First-principles data

| formula | space group | method | real part of the dielectric function at 633 nm | imaginary permittivity ε″ at 633 nm |
|---|---|---|---|---|
| CaGa2Zn5 | #71 | r2SCAN | -3.6 | 24 |